| Formula | Space group | Method | Result |
|---|---|---|---|
| B4 Ni6 Pd1 Pt1 | Amm2 | DFT-PBEsol | unit cell volume (Z = 2) 225.2 Å³; volume per atom 9.382 Å³ |
| CuS3I | P1 | r²SCAN+rVV10 | unit-cell volume 128.2 Å³; number of formula units Z 1 |
| Au2 Cd1 S1 Se1 Sn1 Te2 | Cm | DFT-PBEsol | cell volume 454.7 Å³; number of atoms in the cell 16; volume per atom 28.42 Å³ |
| Bi4 Dy1 Mg5 | P$\bar{3}$m1 | DFT (r2SCAN) | unit cell volume (Z = 1) 285.2 Å³ |